Simulation summary

Calculations on W$_{3}$Pt (Pm$\bar{3}$n) (on the lattice of V3Pt) with PET-OMat-S (machine-learned potential) yield a shear modulus (Hill average) of 137.0 GPa, a Young's modulus (Hill average) of 378.5 GPa, an elastic constant C11 of 893.6 GPa, an elastic constant C12 of 349.3 GPa, an elastic constant C44 of 83.26 GPa and a Poisson's ratio (Hill average) of 0.381.

Calculations on MgIn2O4 (Imma) with r2SCAN meta-GGA yield a volume of 12.5 Å³/atom.

Calculations on Ru$_{3}$Co$_{4}$Ga (P4/mmm) with r2SCAN meta-GGA (remark: doubtful: it includes the strain energy of another functional's geometry) yield a formation energy of 0.22 eV/atom.

Calculations on Cu$_{3}$Ta$_{7}$O$_{19}$ (P6$_{3}$/m) with r2SCAN meta-GGA yield a highest polar longitudinal frequency of 997 cm-1.

With r2SCAN meta-GGA, we obtain for S substituting for Se (next to 3 Cu and 1 Ge) in orthorhombic Cu2GeSe3 (Imm2) (1 in 15) a lattice constant a of 3.966 Å, a lattice constant b of 11.68 Å, a lattice constant c of 5.528 Å, a mean distance from the doped site to its 4 nearest neighbours of 2.260 Å and a change in volume per atom of -1.067 %.

Calculations on MnCoZn$_{4}$ (P4/mmm) (-3% uniaxial strain along [100]) with r2SCAN meta-GGA yield a density of states within about 0.2 eV of the Fermi level of 0.438 states/eV per atom, a spin polarisation near the Fermi level of -44.84 % and a largest spin moment on one atom of 3.942 μB.

Calculations on La$_{2}$YIr (Pnma) with r2SCAN meta-GGA yield a states at the Fermi level per eV per atom of its element (La 5d) of 0.90, a states at the Fermi level per eV per atom of its element (La 4f) of 0.084, a states at the Fermi level per eV per atom of its element (Y 4d) of 0.83 and a states at the Fermi level per eV per atom of its element (Ir 5d) of 0.23.

With r²SCAN+rVV10, we obtain for Y3ScSb2 (Ibam) a plasma frequency of 2.83 eV, a rms Fermi velocity of 3.59 ×10⁵ m/s, a resistivity times mean free path of 22.9 ×10⁻¹⁶ Ω m², a lowest plasma frequency of 1.46 eV, a highest plasma frequency of 3.35 eV and a resistivity times mean free path along best axis of 16.3 ×10⁻¹⁶ Ω m².

With r2SCAN meta-GGA, we obtain for Sr$_{2}$InRhO$_{5}$ (Cmc2$_{1}$) an electrons per atom (filled shells, In 5s) of 0.6, a band centre from the valence band top (filled shells, In 5s) of -5.95 eV, an electrons per atom (filled shells, In 5p) of 0.7, a band centre from the valence band top (filled shells, In 5p) of -4.29 eV, an electrons per atom (filled shells, Rh 4d) of 7.4 and a band centre from the valence band top (filled shells, Rh 4d) of -2.17 eV.

Calculations on a film of tetragonal calcium molybdate (001) on M-GdNbO$_{4}$(010) with r²SCAN+rVV10 yield a work of separation of 1.46 J/m², a shortest distance across of 2.42 Å and an interface dipole of -0.166 eV.

With r2SCAN meta-GGA, we obtain for Ta$_{6}$RhSn (Pm$\bar{3}$) an interband ε2 (0.5 eV) of 96, an interband ε2 (0.75 eV) of 42, an interband ε2 (1 eV) of 36, an interband ε2 (1.25 eV) of 42, an interband ε2 (1.5 eV) of 46 and an interband ε2 (2 eV) of 38.

With r²SCAN+U shifted to the HSE06 gap, we obtain for CaFeO$_{2}$I (C2/m) a refractive index at 589 nm (along c) of 1.98, a refractive index at 589 nm (at 20° from b) of 2.09 and a refractive index at 589 nm (at 22° from a) of 2.11.

With r2SCAN meta-GGA, we obtain for Ta$_{2}$V$_{3}$Si$_{4}$ (P2$_{1}$/c) a field gradient Vzz (Ta) of 4.87 ×10²¹ V/m², a field gradient's asymmetry (Ta) of 0.58, a quadrupole coupling size (Ta) of 373 MHz and a highest NQR line (Ta) of 77.2 MHz.

With r2SCAN meta-GGA, we obtain for CrMnRh$_{6}$ (P$\bar{6}$m2) a quadrupole coupling size (Mn) of 3.58 MHz and a highest NQR line (Mn) of 0.973 MHz.

With r2SCAN meta-GGA, we obtain for Ti$_{4}$Nb$_{3}$Sn (P4/mmm) a plasma frequency of 3.04 eV, a rms Fermi velocity of 2.90 ×10⁵ m/s, a resistivity times mean free path of 16.8 ×10⁻¹⁶ Ω m², a lowest plasma frequency of 2.50 eV, a highest plasma frequency of 3.27 eV and a resistivity times mean free path along best axis of 14.6 ×10⁻¹⁶ Ω m².

Calculations on SrAg$_{2}$Ge$_{2}$ (I4/mmm) with r2SCAN meta-GGA yield a bulk modulus of 69 GPa.

With DFT (PBEsol), we obtain for Y$_{2}$Pt$_{3}$Cu (R$\bar{3}$m) a resistivity times mean free path, ρλ (in the basal plane) of 18.14 10⁻¹⁶ Ω m², a resistivity times mean free path, ρλ (along c) of 9.904 10⁻¹⁶ Ω m², a Poisson's ratio (Hill average) of 0.302, a longitudinal speed of sound in a polycrystal of 4.506 km/s, a transverse speed of sound in a polycrystal of 2.401 km/s and an elastic Debye temperature of 306.8 K.

With HSE06 + spin-orbit coupling, we obtain for p-type conduction in potassium aurate(III) (Pmmm) a Seebeck coefficient at 300 K (doping 1e+18 per cm³) of 586 μV/K, a Seebeck coefficient at 300 K (doping 1e+19 per cm³) of 389 μV/K, a Seebeck coefficient at 300 K (doping 1e+20 per cm³) of 205 μV/K and a Seebeck coefficient at 300 K (doping 1e+21 per cm³) of 102 μV/K.

With r2SCAN meta-GGA, we obtain for MgGa2TeO6 (C2/c) an electron mass (at 11° from c) of 0.60 m_e, an electron mass (along b) of 0.86 m_e and an electron mass (at 11° from the normal to the bc plane) of 4.5 m_e.

Calculations on MgZn$_{2}$Sb$_{2}$ (P$\bar{3}$m1) with r2SCAN meta-GGA yield a permittivity at 633 nm (ε1) of 24 and a permittivity at 633 nm (ε2) of 13.

With r²SCAN+rVV10, we obtain for Ba$_{2}$Sr$_{2}$BiSbO (I4mm) a rms displacement along one axis at 0 K (Ba) of 0.043 Å, a rms displacement along one axis at 0 K (Sr) of 0.043 Å, a rms displacement along one axis at 0 K (Bi) of 0.036 Å, a rms displacement along one axis at 0 K (Sb) of 0.040 Å and a rms displacement along one axis at 0 K (O) of 0.070 Å.

Calculations on TaVTi$_{2}$Se$_{8}$ (P$\bar{1}$) (on the lattice of TaVSn2Se8) with r²SCAN+rVV10 yield a mean distance to the nearest neighbour of 2.584 Å and a mean distance from the Ti site to its 6 nearest neighbours of 2.603 Å.

Calculations on Rh$_{2}$SnBi (P$\bar{6}$m2) with r2SCAN meta-GGA yield a field gradient Vzz (Rh) of -7.28 ×10²¹ V/m², a field gradient's asymmetry (Rh) of 0.00, a field gradient Vzz (Sn) of 9.62 ×10²¹ V/m², a field gradient's asymmetry (Sn) of 0.00, a field gradient Vzz (Bi) of 20.0 ×10²¹ V/m² and a field gradient's asymmetry (Bi) of 0.00.

Calculations on Ga$_{2}$TeS$_{2}$ (I4$_{1}$md) with r²SCAN+rVV10 yield an electron effective mass of 0.43 m_e.